Calculated properties

crystal & space group & system & functional & remark & result & measured \\
\hline
BePb$_4$SSe$_4$ & R3m & - & PBEsol & - & theoretical VBM–CBM gap 0.39 eV & - \\
zinc chromium oxide Zn$_3$Cr$_3$O$_8$ & R-3m & - & r2SCAN+U & - & solar absorptance α$_s$ (opaque) 85 %; luminous transmittance T$_{lum}$ for a 10 nm thin film 92 %; spectral extent of optical hyperbolicity 0.05 eV; interband ε$_2$ averaged over 800–2500 nm 2.1 & - \\
potassium manganese oxide K$_3$Mn$_2$O$_8$ & R-3m & - & r2SCAN+U & - & volume-normalized absorption cross section of a small nanosphere in water (400–700 nm) 7.3 μm²/μm³; volume-normalized absorption cross section of a small nanosphere in water (700–1350 nm) 0.02 μm²/μm³ & - \\
spinel Er$_2$CdS$_4$ & - & at the r²SCAN equilibrium geometry & PBEsol-1/2 & 4f levels left out & theoretical minimum direct band gap 2.60 eV & band gap 1.8 eV (spinel) \\